Simulation summary

ZnInGaTe2Se2 [C2], free holes
functional: r²SCAN+SOC
largest ratio of power factor to scattering time at 300 K with a thermopower of at least 100 μV/K in magnitude: 3.8 ×10¹⁰ W/(m K² s)
largest ratio of power factor to scattering time at 600 K with a thermopower of at least 100 μV/K in magnitude: 24 ×10¹⁰ W/(m K² s)

RbBiF6 [P42/mcm]
functional: r2SCAN meta-GGA
minimum Bi–F interatomic distance: 2.00 angstrom
minimum Rb–F interatomic distance: 2.74 angstrom